Simulation summary

AgCuTl2Cl6 (I4/mmm) by SevenNet-0 (machine-learned potential) → unit cell volume (Z = 2) 528.8 Å³
trigonal Mg2H2Te (No. 164) by DFT-HSE06 → cell volume V (Z = 1) 84.20 Å³, volume per atom 16.84 Å³
chalcopyrite CGSe by PBEsol+D3 → volume of the conventional unit cell 344.2 Å³, number of formula units Z 4
orthorhombic BeHg3Te2S2 (No. 38) by r2SCAN+D3(BJ) → cell volume (16 atoms) 427.8 Å³, volume per atom 26.74 Å³
tetragonal InAlSb2 (No. 122) by HSE06+D3 → unit cell volume 489.0 Å³, number of atoms in the cell 16, volume per atom 30.56 Å³
baddeleyite-type NbON (P21/c) by r2SCAN+rVV10 → volume of the conventional unit cell (Z = 4) 127.9 Å³, volume per atom 10.66 Å³
TiO2 (P3221) by PW91 → unit cell volume (Z = 3) 174.4 Å³
Ti3NiIr2Ga3 (P-62m) by DFT-r2SCAN → cell volume V 130.9 Å³, number of atoms in the cell 9
tetragonal K2PF5 (No. 107) by DFT-PBEsol → volume of the conventional unit cell 263.4 Å³, number of atoms in the cell 16, volume per atom 16.46 Å³
rhombohedral Li2YZr2N4 (No. 166) by DFT-PBEsol → cell volume (hexagonal axes) 608.0 Å³, number of formula units Z 6, volume per atom 11.26 Å³
monoclinic NiAg3Al (No. 8) by WC → unit cell volume 154.5 Å³, number of formula units Z 2
hexagonal Li2InPb (No. 194) by DFT-PBEsol → cell volume V 193.4 Å³, number of atoms in the cell 8, volume per atom 24.17 Å³
rhombohedral AlVO3 (No. 161) by r2SCAN+U → cell volume (hexagonal axes, 30 atoms) 279.9 Å³, volume per atom 9.330 Å³
rhombohedral Mn3VS4 (No. 166) by r2SCAN+rVV10 → unit cell volume (hexagonal axes) 401.3 Å³, number of atoms in the cell 24, volume per atom 16.72 Å³
cubic RuCoGaGe (No. 216) by DFT-PBEsol → unit cell volume 201.7 Å³, number of atoms in the cell 16
tetragonal Cd2SSe (No. 115) by PET-OMat-S (machine-learned potential) → unit cell volume 111.9 Å³, number of formula units Z 1, volume per atom 27.97 Å³
MgCd5S6 (R3) by SevenNet-l3i5+D3(BJ) (machine-learned potential) → unit cell volume (hexagonal axes, 36 atoms) 890.2 Å³, volume per atom 24.73 Å³
orthorhombic CdPbZr2S6 (No. 25) by DFT-PBEsol → unit cell volume 256.1 Å³, number of atoms in the cell 10, volume per atom 25.61 Å³
hexagonal K2ReH9 (potassium enneahydridorhenate) (No. 189) by optB88-vdW → volume of the unit cell 423.4 Å³, number of formula units Z 3
trigonal Sn4C3Ge (No. 156) by rev-vdW-DF2 → unit cell volume (Z = 1) 152.0 Å³
trigonal SrMn2As2 (No. 164) by AM05 → cell volume (Z = 1) 105.9 Å³, volume per atom 21.18 Å³
tetragonal ScNi2Si2 (No. 139) by HSE12s → cell volume (10 atoms) 136.1 Å³
F (I4/m) by vdW-DF-cx → unit cell volume (16 atoms) 252.9 Å³, volume per atom 15.81 Å³
cubic indium monoarsenide (No. 216) by DFT-PBEsol → cell volume (Z = 4) 225.5 Å³
tetragonal HfZr2Cu (No. 123) by MACE-MPA-0 (machine-learned potential) → unit cell volume (Z = 1) 80.54 Å³
tetragonal TaMo4 (No. 139) by DFT-r2SCAN → cell volume (Z = 2) 160.7 Å³, volume per atom 16.07 Å³
cubic MgNiO2 (No. 227) by r2SCAN+U → conventional cell volume (64 atoms) 590.1 Å³
orthorhombic TaAgInSn (No. 47) by r2SCAN+SOC → unit cell volume (Z = 1) 78.71 Å³
cubic BaZn7Sc16O32 (No. 215) by r2SCANh → unit cell volume (Z = 1) 682.6 Å³, volume per atom 12.19 Å³
Fe5Pt2PdNi2 (Pmmm) by DFT-PBEsol → cell volume V (10 atoms) 124.2 Å³, volume per atom 12.42 Å³
cubic Ga7AlSb8 (No. 216) by DFT-r2SCAN → volume of the conventional unit cell (64 atoms) 1851 Å³, volume per atom 28.92 Å³
monoclinic Rb4Ge(P2S6)2 (No. 15) by revTPSS → unit cell volume (Z = 4) 2502 Å³